First-principles data

Formula & Symmetry & Method & Result \\
\hline
Sr$_{2}$MgZn$_{6}$ & P$\bar{3}$m1 & r²SCAN & unsigned quadrupole coupling constant (QCC) of Mg 0.954 MHz; highest pure quadrupole resonance frequency of magnesium 0.286 MHz; EFG tensor eigenvalue V$_{zz}$ for Zn -1.81 ×10²¹ V/m²; η$_{Q}$(Zn) 0.66; unsigned quadrupole coupling constant (QCC) of Zn 5.34 MHz; highest pure quadrupole resonance frequency of zinc 1.50 MHz \\
BSeF & C2/m & HSE & calculated VBM–CBM gap 2.84 eV \\